First-principles data

We ran r2SCAN meta-GGA on V2NiPd8 (C2/m) and found that its mean Bader charge (V) is 1.22 e, its mean Bader charge (Ni) is 0.34 e and its mean Bader charge (Pd) is -0.35 e.